DFT results

- NiAuPd₃Ag in P6̄m2: hybrid DFT (HSE06) computed band gap 0.0 eV